Calculated properties

When InPd3Mg3 (R-3m) is calculated with LDA, the unit cell volume (hexagonal axes) is 362.5 Å³ and the number of atoms in the cell is 21.
We ran LDA on NbHf2CN2 (P-3m1) and found that its cell volume V is 66.85 Å³, its number of formula units Z is 1 and its volume per atom is 11.14 Å³.
When Pd4CuAg (P-3m1) is calculated with r2SCAN-L, the cell volume (Z = 1) is 90.66 Å³ and the volume per atom is 15.11 Å³.
We ran GGA-PBE on CoFe3B2 (Fmm2) and found that its unit cell volume (Z = 4) is 213.4 Å³.